DFT results

## In2PBi (No. 160)
DFT-PBEsol results
unit cell volume (hexagonal axes): 372.5 Å³
number of formula units Z: 3
volume per atom: 31.04 Å³

## Ba2SmInSe5 (No. 36)
r²SCAN+D4 results
unit cell volume: 1095 Å³
number of formula units Z: 4

## Ag4IrNiAl6 (No. 99)
DFT-r2SCAN results
unit cell volume: 181.4 Å³
number of formula units Z: 1

## Co3Ag4Cu (No. 10)
EAM (force field) results
unit cell volume (8 atoms): 115.4 Å³

## HfZrGe2O8 (No. 119)
MACE-MPA-0 (machine-learned potential) results
unit cell volume: 288.9 Å³
number of formula units Z: 2

## Cs2HfCl6 (Fm-3m)
r²SCAN+rVV10 results
unit cell volume: 1090 Å³
number of atoms in the cell: 36
volume per atom: 30.28 Å³

## beta-MnO2
DFT-PBE results
remark: not the ground state
unit cell volume: 57.18 Å³
number of atoms in the cell: 6

## CaAg2Al3 (No. 191)
DFT-r2SCAN results
unit cell volume: 115.1 Å³
number of atoms in the cell: 6

## AlBP2 (No. 31)
DFT-r2SCAN results
unit cell volume (Z = 2): 126.1 Å³
volume per atom: 15.76 Å³

## BSb (P42/mnm)
PET-OMat-S (machine-learned potential) results
unit cell volume (Z = 4): 154.9 Å³

## Nb2MoRu (No. 225)
DFT-PBEsol results
unit cell volume (16 atoms): 253.3 Å³

## chalcopyrite-type ZnSnP2
PET-OMat-S+D3(BJ) (machine-learned potential) results
unit cell volume (16 atoms): 357.5 Å³

## Sr7Ca9Ni2 (No. 187)
DFT-r2SCAN results
unit cell volume: 785.0 Å³
number of formula units Z: 1

## Ba2GaSe4 (P21/c)
r²SCAN+D4 results
unit cell volume (56 atoms): 1716 Å³
volume per atom: 30.65 Å³

## YMn2Al2 (I4/mmm)
DFT-PBEsol results
remark: not the ground state
unit cell volume: 172.7 Å³
number of atoms in the cell: 10

## PbCdSn2Se4 (No. 69)
DFT-PBEsol results
unit cell volume (Z = 4): 827.7 Å³

## In3AlSb4 (No. 38)
DFT (LDA) results
unit cell volume: 516.7 Å³
number of formula units Z: 2

## Sb2ScAlO6 (No. 160)
DFT-r2SCAN results
unit cell volume (hexagonal axes, 30 atoms): 390.7 Å³

## Ba3Sr2Co2N4 (No. 14)
DFT-r2SCAN results
unit cell volume: 1022 Å³
number of formula units Z: 4

## KICl2 (No. 194)
r²SCAN+D3(BJ)-ATM results
unit cell volume (8 atoms): 323.2 Å³

## ZnAl2S4 (No. 166)
HSE06+D3(BJ) results
unit cell volume (hexagonal axes, Z = 3): 406.6 Å³

## HfS2 (No. 205)
PET-MAD-S 1.6+D3(BJ) (machine-learned potential) results
unit cell volume (12 atoms): 244.0 Å³

## Ba2Sc2O5 (No. 123)
rigid-ion Morse (force field) results
unit cell volume: 143.3 Å³
number of atoms in the cell: 9

## LiTlGeF6 (P312)
DFT-r2SCAN results
unit cell volume (9 atoms): 138.4 Å³

## InAl2N3 (No. 44)
PET-OMat-S (machine-learned potential) results
unit cell volume (Z = 2): 146.5 Å³

## MgNb4O10 (No. 1)
DFT-r2SCAN results
unit cell volume: 177.3 Å³
number of formula units Z: 1
volume per atom: 11.82 Å³

## Ni4LiSb (No. 12)
DFT (LDA) results
unit cell volume: 138.9 Å³
number of atoms in the cell: 12

## TaMnB (No. 189)
DFT-r2SCAN results
unit cell volume (9 atoms): 98.37 Å³
volume per atom: 10.93 Å³

## K3LiZn2H8 (P-3m1)
DFT-r2SCAN results
unit cell volume: 200.2 Å³
number of atoms in the cell: 14

## HfTi2Ru3 (No. 123)
DFT-PBEsol results
unit cell volume (Z = 1): 89.61 Å³

## PtCuO4 (No. 109)
DFT-r2SCAN results
remark: doubtful
unit cell volume (24 atoms): 246.0 Å³

## Cs3Mn2Br2Cl5 (I4/mmm)
r²SCAN+U+rVV10 results
unit cell volume (24 atoms): 726.7 Å³